| Formula | Symmetry | System | Theory | Remark | Result |
|---|---|---|---|---|---|
| (110)-oriented Ba2Sc2O5 surface | Pbam, no. 55 | terminated by O over BaSc, from the bulk band edges | HSE06 | - | surface electron affinity χ 0.91 eV |
| (102)-oriented KSn2Br5 surface | I4/mcm, no. 140 | terminated by Sn over Br, from the bulk band edges | HSE06 | - | surface electron affinity χ 3.39 eV |
| TaO2I | Cmcm, no. 63 | 2D sheet, 1 layer | LDA | - | surface electron affinity χ 5.14 eV |
| (11-20)-oriented In5N3P2 surface | R3m, no. 160 | 3.7 Å film | r2SCAN+D3(BJ)-ATM | - | surface electron affinity χ 3.89 eV |
| (100)-oriented Na2Pd(NO3)4 surface | P21/c, no. 14 | terminated by O over O and N, from the bulk band edges | HSE06 | - | surface electron affinity χ 3.60 eV |
| rock-salt SrS | Fm-3m | (100) surface, ending in SrS over SrS, from the bulk band edges | r2SCAN+rVV10 | - | surface electron affinity χ 1.99 eV |
| (10-10)-oriented CaLa2ZrO6 surface | R-3, no. 148 | 5.2 Å film | HSE06 | - | surface electron affinity χ 1.58 eV |
| (11-1)-oriented platinum pyrophosphate surface | P21/c, no. 14 | terminated by O over O (out of 3 O), O, P, PO2, O, 2 O (out of 3 O) and O, from the bulk band edges | r2SCAN | - | surface electron affinity χ 7.65 eV |
| Rb4CdBr6 | R-3c | (10-11) surface, ending in half a plane of Cd over Br, from the bulk band edges | r2SCAN+rVV10 | - | surface electron affinity χ 3.26 eV |
| (110)-oriented Ag2GaBSe4 surface | I-4, no. 82 | terminated by Se over AgB, from the bulk band edges | r2SCAN | - | surface electron affinity χ 4.33 eV |
| (10-10)-oriented ordered Mg0.5Zn0.5S surface | P3m1, no. 156 | terminated by MgS over ZnS, from the bulk band edges | HSE06 | - | surface electron affinity χ 2.77 eV |
| (001)-oriented double perovskite Sr2CaWO6 surface | P21/c, no. 14 | terminated by 2 O over CaW, from the bulk band edges | r2SCAN | - | surface electron affinity χ 2.52 eV |
| (100)-oriented gadolinium cuprate surface | Cmce, no. 64 | terminated by half a plane of CuO2 over Gd, from the bulk band edges | HSE06 | - | surface electron affinity χ 4.18 eV |
| (10-1)-oriented C3H4KN7O surface | P21, no. 4 | terminated by half a plane of H over CN2, from the bulk band edges | r2SCAN+rVV10 | - | surface electron affinity χ 2.02 eV |
| Cd2ZnTe2Se | Cmc21 | (310) surface, ending in CdTe over CdZnTeSe, from the bulk band edges | HSE06 | - | surface electron affinity χ 4.12 eV |
| TlMoO2(PO4) | Fddd, no. 70 | (010) surface, terminated by 2 O over 4 O, from the bulk band edges | HSE06 | - | surface electron affinity χ 3.52 eV |
| (010)-oriented Cu2HgSiTe3Se surface | Cm, no. 8 | terminated by CuTe over HgSiTeSe, from the bulk band edges | HSE06 | - | surface electron affinity χ 4.78 eV |
| (100)-oriented ordered ZnS0.4Te0.6 surface | I-4m2, no. 119 | 8.2 Å film | HSE06 | - | surface electron affinity χ 3.29 eV |
| pseudowollastonite (CaSiO3) | C2/c | (010) surface, ending in Ca4Si2O10 over 2 Si, from the bulk band edges | HSE06 | - | surface electron affinity χ 1.02 eV |
| (100)-oriented strontium gallate surface | Ama2, no. 40 | terminated by SrO over GaO, from the bulk band edges | HSE06 | - | surface electron affinity χ 2.52 eV |
| Ti2Pt2GaBi | I-42d | (112) surface, ending in half a plane of Ti over GaBi, from the bulk band edges | r2SCAN | - | surface electron affinity χ 3.25 eV |
| (010)-oriented Ge2Si2C surface | Cm, no. 8 | 7.2 Å film | HSE06 | - | surface electron affinity χ 4.58 eV |
| (010)-oriented LaCrOSe2 surface | C2/m, no. 12 | 7.7 Å film | HSE06 | - | surface electron affinity χ 3.46 eV |
| La2Ti2O7 | - | (110) film, about 12 Å thick (on the ordered crystal's own axes), with Se for the outermost O | HISS | - | electron affinity χ 2.87 eV |
| (11-23)-oriented huntite-type holmium aluminum borate surface | - | terminated by 3 O over B, from the bulk band edges | HSE06 | 4f levels left out | surface electron affinity χ 0.97 eV |
| (010)-oriented Li2TaO3 surface | C2/m, no. 12 | 13.2 Å film | LAK | - | surface electron affinity χ 2.75 eV |
| (110)-oriented ordered Mg0.5Zn0.5Se surface | Pmn21, no. 31 | terminated by MgZnSe2 over MgZnSe2, from the bulk band edges | HSE06 | - | surface electron affinity χ 3.57 eV |
| CsNaMoO4·2H2O | P212121 | (101) surface, ending in O over Cs, from the bulk band edges | r2SCAN | - | surface electron affinity χ 1.32 eV |
| (110)-oriented AgInTeS surface | Cc, no. 9 | terminated by Ag over Te, from the bulk band edges | r2SCAN+rVV10 | - | surface electron affinity χ 4.80 eV |
| (100)-oriented orthorhombic perovskite barium plutonate surface | - | terminated by 2 O over BaO, from the bulk band edges | r2SCAN | - | surface electron affinity χ 3.05 eV |
| half-Heusler ZrIrAs | F-43m | (110) surface, 17.2 Å film | HSE06 | - | surface electron affinity χ 3.64 eV |
| V(PO4)F | P-1 | (011) surface, ending in O over F and PO, from the bulk band edges | r2SCAN+U | - | surface electron affinity χ 6.34 eV |